monoclinic Ni2Ti4O9F2 in C2/m was studied in PBE+U (remark: another spin order may be lower), where its total spin moment equals 3.99 μB/formula unit.
Within PBEsol+SOC, tetragonal HfZrIr2Co2Pb2 in P-4m2 (remark: another spin order may be lower) is found to have a total spin moment of 1.97 μB/formula unit.
rhombohedral CrCoF6 in R-3 was studied in DFT-LDA, where its total spin moment equals 1.00 μB/formula unit.
YCu3S3 in R-3 was studied in r2SCAN meta-GGA, where its total spin moment equals 0.00 μB/formula unit.
PbAcCuS3 in Cmcm was studied in r2SCAN meta-GGA, where its total spin moment equals 0.00 μB/formula unit.
tetragonal CoAgAl2 in P4/mmm was studied in DFT-LDA, where its total spin moment equals 0.00 μB/formula unit.
YbNiSi2 in Cmcm was studied in r2SCAN meta-GGA, where its total spin moment equals 0.00 μB/formula unit.
La2CrO2Br4 in P21/m was studied in r2SCAN+U, where its total spin moment equals 0.00 μB/formula unit.
rhombohedral Ba2BiNbO6 in R3 was studied in DFT (PBE), where its total spin moment equals 0.00 μB/formula unit.
B1 barium telluride was studied in r2SCAN+rVV10, where its total spin moment equals 0.00 μB/formula unit.
Within r2SCAN meta-GGA, orthorhombic K3NiFeO4 in Cmcm is found to have a total spin moment of 0.00 μB/formula unit.
rhombohedral iron(III) bromide in R-3 was studied in r2SCAN+rVV10, where its total spin moment equals 0.00 μB/formula unit.
Within r2SCAN+rVV10, monoclinic silver chromium thiophosphate in P2/c is found to have a total spin moment of 0.00 μB/formula unit.
Within r2SCAN meta-GGA, cubic Sc3GaC in Pm-3m is found to have a total spin moment of 0.00 μB/formula unit.
Within r2SCAN meta-GGA, Ca2VRuO6 in P21/c (remark: another spin order may be lower) is found to have a total spin moment of 2.07 μB/formula unit.
Within r2SCAN+U, monoclinic sodium nickel oxide in Cc (remark: the magnetic order is undecided) is found to have a total spin moment of 1.0 μB/formula unit.
rhombohedral Li13Ag3Co16C64O64 in R3m was studied in r2SCAN meta-GGA, where its total spin moment equals 0.00 μB/formula unit.
WVSe4 in P-6m2 was studied in DFT (PBEsol), where its total spin moment equals 0.88 μB/formula unit.
monoclinic YBiFeMoO7 in Cc was studied in r2SCAN+rVV10, where its total spin moment equals 0.00 μB/formula unit.
Within HSE06@PBE, Re2O4Cl5 in P1 is found to have a total spin moment of 1.00 μB/formula unit.
Within HSE06+D3, tetragonal Li2SrSiTe4 in I-42m is found to have a total spin moment of 0.00 μB/formula unit.
Within r2SCAN meta-GGA, Ta2Ir5Si in P-4m2 is found to have a total spin moment of 0.00 μB/formula unit.
Within DFT (PBE), hexagonal thorium oxyfluoride in P63/mmc is found to have a total spin moment of 0.00 μB/formula unit.
Within r2SCAN+rVV10, Yb3PtN in Pm-3m is found to have a total spin moment of 0.96 μB/formula unit.